- Ca1 F1 N1 Sr1 (R3m): r²SCAN m_e* in the ab plane 0.42 mₑ, m_e* along c 0.50 mₑ
- Cd2 Ge1 P4 (Pnma), P-site vacancy, direct coordinates 0.1 0.25 0.96, Wyckoff symbol 4c: r²SCAN with HSE06 band edges unpaired-spin count for q = +1 0.00, unpaired-spin count for q = 0 1, unpaired-spin count for q = -2 1
- Br7 Cd1 Li7 Mn6 S7 (P2/m): r²SCAN+U+rVV10 calculated band gap E_g 1.83 eV
- Ag1 F6 Ru1 (P-31c): DFT-LDA calculated widest band gap in the vicinity of the Fermi level 1.595 eV, calculated E_LUMO − E_HOMO 0.532 eV
- Hg4SSeTe2 (I-4), +1.6% biaxial strain in the (100) plane: MACE-MPA-0 (machine-learned potential) V/N 33.3 Å³/atom
- AlP0.5Sb0.5/Zn0.625Cd0.375Se on AlP0.5Sb0.5(110): HSE06 + spin-orbit coupling (remark: this method failed a lab check: barrier for electrons) conduction band discontinuity ΔE_c (positive if higher in Zn0.625Cd0.375Se) -0.533 eV
- Cd7 Hg1 S6 Te2 (P3m1), S-site As (site 1 of 6), 1 out of 18: GGA-PBEsol substitutional energy 2.03 eV
- Co1 Cs1 S3 Yb1 (Cmcm): r²SCAN+rVV10 Co NQCC (absolute value) 16.6 MHz, max. NQR freq. (Co) 3.17 MHz
- O1 P1 Sb1 Sr4 (I4mm), 300 K: r²SCAN+rVV10 median MFP of heat-carrying phonons 25 nm, v_median of heat-carrying phonons 2.5 km s⁻¹, thermal-conductivity-weighted median phonon lifetime 7.5 ps
- Ag3 N1 O3 Se1 (R3c), N antisite on the O site: r²SCAN with HSE06 band edges trap level E_t − E_v (0/-) 1.15 eV, trap depth E_c − E_t (0/-) 0.71 eV
- Ca3CrN4 (Pnma), electrons: r²SCAN + spin-orbit coupling Seebeck coefficient at 900 K and a carrier concentration of 1e+18 cm⁻³ -720 μV K⁻¹, Seebeck coefficient at 900 K and a carrier concentration of 1e+19 cm⁻³ -522 μV K⁻¹, Seebeck coefficient at 900 K and a carrier concentration of 1e+20 cm⁻³ -325 μV K⁻¹, Seebeck coefficient at 900 K and a carrier concentration of 1e+21 cm⁻³ -141 μV K⁻¹
- Fm-3m InTe(111) on R-3m Bi2Te3(0001): r²SCAN+rVV10 (remark: this method failed a lab check: work of separation) W_sep 0.55 J/m^2
- diamond (C), defect pair of substitutional Ge and substitutional S: HSE complex binding energy (positive if bound) for Fermi energy at the valence band edge -0.75 eV, complex binding energy (positive if bound) for Fermi energy at mid-gap -0.59 eV, complex binding energy (positive if bound) for Fermi energy at the conduction band edge 0.00 eV, complex binding energy (positive if bound) for neutral pair from neutral constituents -0.21 eV
- Co2 Mn1 Sn1 (P4/mmm): r²SCAN magnetization 1.12 T, DOS spin polarization at E_F 14 %; vs measured: Co2 Mn1 Sn1 (Fm-3m): saturation magnetisation = 0.993 T (298 K, effective magnetisation, includes small anisotropy contribution; 100 nm film, ferromagnetic resonance)
- LiSr3Be3(BO3)3F4 (R3m): r²SCAN electric field gradient V_zz at B 2.74 ×10²¹ V/m², B-site field-gradient asymmetry parameter 0.02, B NQCC (absolute value) 2.69 MHz, max. NQR freq. (B) 1.35 MHz
- Ba2Ta7.5Nb7.5O32 (R-3), randomly mixed alloy: r²SCAN formation energy -2.96 eV atom⁻¹